{"formula": "tetragonal intermetallic Ti₆Zn₂AlIn₃", "sg": "I4mm", "xc": "OFR2", "unit cell volume [Å³]": 405.9, "number of formula units Z": 2}
{"formula": "monoclinic Ga₂Al₂Sb₃P", "sg": "Pm", "xc": "PBEsol", "unit cell volume [Å³]": 424.6, "number of atoms in the cell": 16}